Simulation summary

When t-Se is calculated with PBEsol+D3(BJ), the unit cell volume (3 atoms) is 67.09 Å³. We ran PET-MAD-S 1.6 (machine-learned potential) on MoRh6Ge (P4/mmm) and found that its unit cell volume (Z = 1) is 111.1 Å³.